Simulation summary

r2SCAN meta-GGA gives Sc3Y2S7 (C2/m) an E_form of -2.31 eV atom⁻¹.

r2SCAN shifted to the HSE06 gap + SOC predicts that InBi2Tl3S6 (C2/m) has a calculated E_onset − Eg of 0.24 eV, an E_onset (direct absorption, α = 10/μm) of 1.72 eV, a coefficient of direct absorption for 589 nm light of 22 per μm and an ideal solar cell efficiency for a 0.5 μm thick absorber with direct absorption only of 25.9 %.